With r²SCAN, we obtain for tetragonal BeInAlS₄ (I-4) a M_tot of 0.00 μB per formula unit.